## CuGa₃As₂Te₂ (P4̄m2, No. 115)
r2SCAN meta-GGA results
RMS displacement per Cartesian direction of Cu atoms at 0 K: 5.0 pm
RMS displacement per Cartesian direction of Cu atoms at 300 K: 11.9 pm
RMS displacement per Cartesian direction of Ga atoms at 0 K: 4.4 pm
RMS displacement per Cartesian direction of Ga atoms at 300 K: 9.6 pm
RMS displacement per Cartesian direction of As atoms at 0 K: 4.1 pm
RMS displacement per Cartesian direction of As atoms at 300 K: 8.8 pm

## Cu2InBS4 (I-4)
r2SCAN meta-GGA results
RMS displacement per Cartesian direction of In atoms at 0 K: 3.9 pm
RMS displacement per Cartesian direction of In atoms at 300 K: 9.2 pm

## Cu3NbSe2S2 (Cmm2)
r2SCAN meta-GGA results
RMS displacement per Cartesian direction of Nb atoms at 0 K: 3.4 pm
RMS displacement per Cartesian direction of Nb atoms at 300 K: 7.8 pm

## YAl3N4 (Cm)
r2SCAN meta-GGA results
RMS displacement per Cartesian direction of N atoms at 0 K: 5.1 pm
RMS displacement per Cartesian direction of N atoms at 300 K: 7.2 pm
RMS displacement per Cartesian direction of Al atoms at 0 K: 4.4 pm
RMS displacement per Cartesian direction of Al atoms at 300 K: 6.7 pm
RMS displacement per Cartesian direction of Y atoms at 0 K: 3.5 pm
RMS displacement per Cartesian direction of Y atoms at 300 K: 7.0 pm

## calcite-type aluminium orthoborate
r2SCAN meta-GGA results
RMS displacement per Cartesian direction of B atoms at 0 K: 4.8 pm
RMS displacement per Cartesian direction of B atoms at 300 K: 5.8 pm
RMS displacement per Cartesian direction of O atoms at 0 K: 4.7 pm
RMS displacement per Cartesian direction of O atoms at 300 K: 5.8 pm
RMS displacement per Cartesian direction of Al atoms at 0 K: 4.2 pm
RMS displacement per Cartesian direction of Al atoms at 300 K: 5.4 pm

## ruthenium bismuth iodide (RuBi₄I₂) (I4/m, No. 87)
r2SCAN meta-GGA results
RMS displacement per Cartesian direction of Ru atoms at 0 K: 3.5 pm
RMS displacement per Cartesian direction of Ru atoms at 300 K: 11.6 pm
RMS displacement per Cartesian direction of I atoms at 0 K: 5.3 pm
RMS displacement per Cartesian direction of I atoms at 300 K: 18.8 pm
RMS displacement per Cartesian direction of Bi atoms at 0 K: 3.8 pm
RMS displacement per Cartesian direction of Bi atoms at 300 K: 14.2 pm